Simulation summary

[r²SCAN] MgB2O4 (R-3): magnetic moment per formula unit = 0.00 μB
[r²SCAN] CsNb4O10 (#12) (remark: the magnetic order is undecided): magnetic moment per formula unit = 0.93 μB
[r²SCAN] RbB2AsO6 (#148): magnetic moment per formula unit = 0.00 μB
[PBE] FePt2Ni (P4/mmm): magnetic moment per formula unit = 4.77 μB